First-principles data

ordered In0.5Ga0.5F2 (C2/c), hole transport | r²SCAN+SOC | peak thermoelectric power factor per relaxation time at 300 K 8.4 ×10¹⁰ W/(m K² s) | peak thermoelectric power factor per relaxation time at 600 K 17 ×10¹⁰ W/(m K² s) | peak thermoelectric power factor per relaxation time at 900 K 25 ×10¹⁰ W/(m K² s)
YMgAg2 (Fm-3m) | r2SCAN | average net Bader charge per Y atom 1.65 e | average net Bader charge per Mg atom 1.47 e | average net Bader charge per Ag atom -1.56 e
Sr3La2O6 (C2/m), (10-1) surface | r2SCAN | E_surf 0.55 J/m²
LiO (P63/mmc), started as wurtzite | PBEsol+D3(BJ) (remark: doubtful) | mean carrier speed at the Fermi energy 1.847 10⁵ m/s
Tl2ScF5 (C2/c) | r2SCAN | electron effective mass for density of states calculations 0.97 m0 | N_c at 300 K 2.4e+19 cm^-3 | E_CB2 − E_CB1 0.36 eV | hole mass 2.3 m0 | m_dh* 5.0 m0 | 300 K effective density of valence-band states N_V 2.8e+20 cm^-3
NaUI4 (C2/m) | r²SCAN+rVV10 | CB effective mass m_n* within the layers 0.82 m0 | electron effective mass for density of states calculations 0.89 m0 | N_c at 300 K 2.1e+19 cm^-3 | CB1–CB2 separation within the CBM spin channel 0.67 eV | energy offset to the CBM of the other spin channel 0.62 eV | hole mass 6.8 m0
BaSrGaSi (Amm2) | r2SCAN | EFG V_zz (Si) -1.99 ×10²¹ V/m² | quadrupole asymmetry parameter for silicon 0.32
amorphous Si26Sb5Te69 (at.%) | r2SCAN (remark: a learned potential made the glass) | static relative permittivity 14.0